Simulation summary

BaCO₃ (C2/m)
functional: PBEsol
unit cell volume (20 atoms): 311.7 Å³
volume per atom: 15.58 Å³

Pt₂Si (I4/mmm)
functional: revPBE+D3
volume of the unit cell (6 atoms): 90.24 Å³
volume per atom: 15.04 Å³

ZrSiO4 (Cmmm)
functional: PBE
unit cell volume (12 atoms): 127.4 Å³
volume per atom: 10.62 Å³

Pb₄SnS₄Se (I4mm)
functional: PET-MAD-S 1.6 (machine-learned potential)
conventional cell volume: 541.5 Å³
number of atoms in the cell: 20

δ1-MoN
functional: PBE
conventional cell volume: 20.36 Å³
number of atoms in the cell: 2

NaAlGe₂O₆ (P2₁)
functional: r2SCAN
unit cell volume (20 atoms): 339.4 Å³
volume per atom: 16.97 Å³

cinnabar-type HgO (P3121)
functional: PBE+D4
unit-cell volume: 101.6 Å³
number of formula units Z: 3
volume per atom: 16.93 Å³

Rb3NaCuI5 (Imm2)
functional: r2SCAN
conventional cell volume: 792.0 Å³
number of atoms in the cell: 20

ZrNbMoS₅ (Cm)
functional: r2SCAN+rVV10
unit cell volume: 2992 Å³
number of atoms in the cell: 160

InSbO₄ (I4₁/amd)
functional: HSE06
unit cell volume (24 atoms): 324.4 Å³

SiSn (C2/c)
functional: PBE
unit cell volume: 438.8 Å³
number of formula units Z: 8
volume per atom: 27.42 Å³

ScZn (Pnma)
functional: r2SCAN
unit cell volume (Z = 8): 293.9 Å³